{"formula": "α-Si3N4", "sg": "P31c", "xc": "DFT-LDA", "unit cell volume (28 atoms) [Å³]": 290.8}
{"formula": "Ba₄FeOs₂O₁₂", "sg": "R3̄m, No. 166", "xc": "r2SCAN meta-GGA", "unit cell volume (hexagonal axes, 57 atoms) [Å³]": 775.2}
{"formula": "Ag₅NI₂", "sg": "R3̄m, No. 166", "xc": "r2SCAN meta-GGA", "unit cell volume (hexagonal axes) [Å³]": 547.9, "number of formula units Z": 3}
{"formula": "MoWAu₄", "sg": "Amm2, No. 38", "xc": "r2SCAN meta-GGA", "unit cell volume [Å³]": 200.8, "number of formula units Z": 2}
{"formula": "Cs₄Mg₄Pb₃", "sg": "I4/mmm, No. 139", "xc": "r2SCAN meta-GGA", "unit cell volume (22 atoms) [Å³]": 1008}
{"formula": "Fe₇(AsO₄)₆", "sg": "P1̄, No. 2", "xc": "r²SCAN+U", "unit cell volume [Å³]": 454.0, "number of formula units Z": 1}
{"formula": "TaPt2Te6", "sg": "C2/m", "xc": "optB88-vdW", "unit cell volume [Å³]": 516.3, "number of formula units Z": 2}
{"formula": "Li4SrPb3N4", "sg": "I-42m", "xc": "PET-OMat-S (machine-learned potential)", "unit cell volume (Z = 2) [Å³]": 421.8, "volume per atom [Å³]": 17.57}